Simulation summary

We ran DFT (r2SCAN) on tetragonal intermetallic MnGa<sub>2</sub> (P4/mmm, #123) and found that its unit cell volume is 48.93 Å³ and its number of atoms in the cell is 3.